Simulation summary

rev-vdW-DF2 predicts that cubic Laves phase HfCo₂ has a cell volume of 315.8 Å³ and a number of formula units Z of 8. Stillinger-Weber (force field) gives monoclinic ordered HgSe₀.₂₅S₀.₂₅Te₀.₅ [C2] a cell volume of 478.9 Å³, a number of atoms in the cell of 16 and a volume per atom of 29.93 Å³. PBEsol predicts that hexagonal Ti₅Ta intermetallic [P6̄2m] has a cell volume of 101.6 Å³ and a number of formula units Z of 1. r²SCAN predicts that rhombohedral ordered CdSe₀.₅Te₀.₅ [R3m] has a cell volume (hexagonal axes) of 767.7 Å³ and a number of atoms in the cell of 24. r²SCAN+U+rVV10 gives monoclinic chromous fluoride [P2₁/c] a cell volume of 76.98 Å³, a number of formula units Z of 2 and a volume per atom of 12.83 Å³. MACE-MPA-0 (machine-learned potential) predicts that rhombohedral europium zinc sulfide EuZnS₂ [R3̄m] has a cell volume (hexagonal axes) of 251.4 Å³ and a number of formula units Z of 3. PBEsol predicts that cubic ordered CuBr₀.₇₅Cl₀.₂₅ [Pm3̄m] has a cell volume (8 atoms) of 141.2 Å³. r²SCAN+rVV10 gives orthorhombic barium lanthanum sulfide Ba₃LaS₄ [Cmmm] a cell volume (Z = 2) of 484.3 Å³. optB88-vdW gives orthorhombic molybdenum tungsten nitride MoW₂N₆ [C222] a cell volume (Z = 2) of 379.5 Å³. r²SCAN gives Zr3MnFe8 [R3m] a cell volume (hexagonal axes, Z = 3) of 516.6 Å³. r²SCAN+D3(BJ)-ATM gives rhombohedral CdIn₄Sb₄S [R3m] a cell volume (hexagonal axes, Z = 3) of 988.8 Å³ and a volume per atom of 32.96 Å³. PBEsol gives triclinic La₄SiP₂Se [P1̄] a cell volume of 439.3 Å³ and a number of formula units Z of 2. PBEsol gives tetragonal URhSn₅ intermetallic [P4/mmm] a cell volume (Z = 1) of 158.9 Å³. PBEsol predicts that wolframite-type indium orthotantalate has a cell volume (12 atoms) of 144.8 Å³ and a volume per atom of 12.07 Å³. PET-OMAD-S+D3(BJ) (machine-learned potential) predicts that monoclinic SnSSe [P2/m] has a cell volume (6 atoms) of 134.1 Å³. SevenNet-0+D3(BJ) (machine-learned potential) predicts that hexagonal ordered GaTe₀.₅Se₀.₅ [P6̄m2] has a cell volume (8 atoms) of 217.1 Å³ and a volume per atom of 27.14 Å³.